First-principles data

With PET-OMat-S (machine-learned potential), we obtain for PbTe₂ (Pnnm) a conventional cell volume (6 atoms) of 240.3 Å³.
With SevenNet-l3i5 (machine-learned potential), we obtain for Sn₂GeSiO₈ (C2/m) a conventional cell volume of 511.9 Å³, a number of atoms in the cell of 48 and a volume per atom of 10.67 Å³.